Q: What does r²SCAN+SOC give for p-type carriers in Bi2Ni4Sb2Ti3 [I-42m] (remark: The undoped crystal's own electrons and holes change the coefficient by 10 μV/K or more up to 10¹⁹ per cm³ at 600 K and up to 10²⁰ at 900 K, and the second set's often at heavier doping and lower temperature too. Those values, of which some even have their sign reversed, hang on the gap, and on giving electrons and holes the same relaxation time. HSE06 gives these bands a gap of 0.63 eV)?
A: The Seebeck coefficient S at T = 900 K and doping concentration 1e+18 cm⁻³ is -21 μV/K, the Seebeck coefficient S at T = 900 K and doping concentration 1e+19 cm⁻³ is 116 μV/K, the Seebeck coefficient S at T = 900 K and doping concentration 1e+20 cm⁻³ is 305 μV/K and the Seebeck coefficient S at T = 900 K and doping concentration 1e+21 cm⁻³ is 156 μV/K.